DFT results

Compound & Space group & Theory & Result \\
\hline
Hf7N7Te3 & P-6m2, hexagonal & DFT (PBEsol) & unit cell volume 267.9 Å³; number of formula units Z 1 \\
Ti4ZnC2P & P-6m2, hexagonal & optB86b-vdW & volume of the unit cell (8 atoms) 104.8 Å³ \\
HfNbTa6Si8 & Amm2, orthorhombic & PET-OMat-S (machine-learned potential) & volume of the unit cell (32 atoms) 522.3 Å³ \\
Cd2BeTe3 & P2_1/c, monoclinic & r²SCAN+rVV10 & unit-cell volume 740.6 Å³; number of formula units Z 4 \\
copper(I) perrhenate & I4_1cd, tetragonal & r2SCAN meta-GGA & unit cell volume (Z = 16) 1429 Å³ \\
Sc2VC3 & Pbam, orthorhombic & r2SCAN meta-GGA & unit-cell volume 273.6 Å³; number of atoms in the cell 24; volume per atom 11.40 Å³ \\
CdGa4P4Se & R3m, rhombohedral & MACE-MPA-0 (machine-learned potential) & volume of the conventional unit cell (hexagonal axes, Z = 3) 671.7 Å³ \\
Sr3Rh2O7 & Ccce & r2SCAN meta-GGA & volume of the conventional unit cell (Z = 4) 627.4 Å³ \\
RbBeP & P63/mmc & DFT (PBEsol) & conventional cell volume 130.8 Å³; number of atoms in the cell 6 \\
MnAlAs2 & I-42d & r2SCAN meta-GGA & unit cell volume 371.4 Å³; number of atoms in the cell 16; volume per atom 23.21 Å³ \\
K2HgBiF6 & Fm-3m, cubic & PET-MAD-S 1.6 (machine-learned potential) & unit-cell volume 850.6 Å³; number of atoms in the cell 40 \\
alpha-cristobalite silica & P4_12_12, tetragonal & DFT (PBE) & volume of the unit cell 184.4 Å³; number of formula units Z 4; volume per atom 15.37 Å³ \\